DFT results

Within HSE12s, Ni5BiIn9 (P31m) is found to have a calculated band gap of 0.0 eV.
A C-on-S antisite defect in Al2CS (I-42d) (in the growth that favours it most) was studied in r2SCAN with HSE06 band edges (remark: further charges may be stable), where its defect formation energy of the +4 charge state for EF at the valence band edge equals 1.28 eV, its defect formation energy of the +3 charge state for EF at the valence band edge equals 1.60 eV, its defect formation energy of the +2 charge state for EF at the valence band edge equals 1.96 eV, its defect formation energy of the 0 charge state for EF at the valence band edge equals 4.17 eV, its defect formation energy of the -1 charge state for EF at the valence band edge equals 4.50 eV and its defect formation energy of the -2 charge state for EF at the valence band edge equals 6.11 eV.
A Ca-on-Ga antisite defect in CaGa2S4 (Fddd) (site 32h at 0.09 0.3 0.25) was studied in r2SCAN with HSE06 band edges (remark: further charges may be stable), where its ZPL of the conduction-band-to-defect transition (initial charge state 0) equals 2.95 eV, its lattice reorganization energy λ (e⁻ capture, initial q = 0) equals 0.71 eV, its mean phonon energy Eph for capture of an electron by the 0 charge state equals 36 meV, its lower bound to the Huang-Rhys S factor for electron capture at a centre in charge state 0 equals 19.6, its classical energy barrier to non-radiative electron capture by the defect in charge state 0 equals 1.75 eV and its Eem (radiative e⁻ capture, initial charge 0) equals 2.24 eV.
Within DFT-r2SCAN, Cu2PdSn (Pmmn) is found to have a bare Drude plasma energy of 7.09 eV, a lowest principal unscreened plasma frequency of 6.32 eV, a lowest plasmon excitation energy of 14.09 eV, a plasmonic figure of merit −ε′/ε″ at 633 nm of 1.3, a solar absorptivity of the opaque material of 30 % and a visible light transmittance of a 10 nm film of 50 %.
Within DFT-HSE06, interstitial N adjacent to an O dopant on a N site in wurtzite AlN (remark: O_N–N_i(+3) is lower with its parts further apart; the host may rearrange around O_N–N_i(+3); shallow levels aren't counted) is found to have a most positive stable net charge of 3 e.
CoRhF6 (C2) was studied in r2SCAN+U, where its second-order elastic constant C44 equals 54.5 GPa, its second-order elastic constant C55 equals 54.0 GPa, its second-order elastic constant C66 equals 28.4 GPa, its second-order elastic constant C15 equals -3.6 GPa, its second-order elastic constant C25 equals 7.5 GPa and its second-order elastic constant C35 equals 1.4 GPa.
Within HSE06+D3, AuS2Cl (C222_1) (+0.5% uniaxial strain along [100]) is found to have an average volume per atom of 25 Å^3/atom.
Within r2SCAN+U, Mn2O3F (Amm2) is found to have a hole effective mass along [001] of 0.86 m₀, a hole effective mass along a of 1.4 m₀ and a hole eff. mass (b direction) of 1.6 m₀.